DFT results

monoclinic BiSb₃Se₃Te₃ (space group Cm) was studied in PBE+D3(BJ), where its unit cell volume (20 atoms) equals 587.9 Å³.